Calculated properties

formula; space group; theory; remark; result
CoB (cobalt monoboride); No. 62; r²SCAN-L; -; magnetic moment 0.00 μB per formula unit
Y2HfO5; No. 2; DFT-r2SCAN; -; total magnetic moment 0.00 μB per formula unit
Cs2ZnTe2; No. 72; DFT-HSE06; -; magnetic moment 0.00 μB per formula unit
SiO2 (silicon dioxide); No. 148; DFT-r2SCAN; -; total magnetic moment per formula unit 0.00 μB
Sr2Mn2O4Se; Pnma; DFT-r2SCAN; -; net magnetic moment 0.00 μB per formula unit
CoAuCu3In; No. 156; HSEsol; another spin order may be lower; net moment 1.92 μB/formula unit
KMgH2F; No. 123; r²SCAN+rVV10; -; magnetic moment per formula unit 0.00 μB
Rb4IrO4; No. 12; DFT-PBEsol; other calculations of this phase find no net moment; magnetic moment 2.99 μB/formula unit
antiperovskite Co3AlC; -; DFT-r2SCAN; -; magnetic moment 2.87 μB per formula unit
RbTl(BF4)2; No. 166; DFT-r2SCAN; -; magnetic moment 0.00 μB/formula unit
CoPd; No. 62; r²SCAN+rVV10; -; net magnetic moment 2.36 μB per formula unit
V3Nb3Ge2Si; No. 189; DFT-r2SCAN; another spin order may be lower; magnetic moment per formula unit 3.79 μB
Hf3SiO8; No. 5; DFT-r2SCAN; -; magnetic moment 0.00 μB/formula unit
RbTl2AlF6; No. 225; DFT-r2SCAN; -; net moment m per formula unit 0.00 Bohr magnetons
CuMn3Sn2S8; No. 160; DFT-r2SCAN; -; magnetic moment 0.00 μB per formula unit
RbYbBr3; No. 62; DFT-PBE; -; total magnetic moment 0.00 μB per formula unit